First-principles data

Task: estimate the rev-vdW-DF2 result for SbSBr (space group Pnma).
Answer: volume of the conventional unit cell (Z = 4) 318.7 Å³

Q: What does DFT (LDA) give for B1 niobium(IV) carbide?
A: The volume of the conventional unit cell is 87.27 Å³ and the number of formula units Z is 4.

Task: estimate the DFT-r2SCAN result for MgS₂Se₂Zn₃ (space group P3m1, no. 156).
Answer: volume of the conventional unit cell 175.6 Å³ and number of formula units Z 1

Q: What does DFT-PBEsol give for FeNaO₃ (space group R3̄c, no. 167) (remark: not the ground state)?
A: The volume of the conventional unit cell (hexagonal axes, 30 atoms) is 283.3 Å³.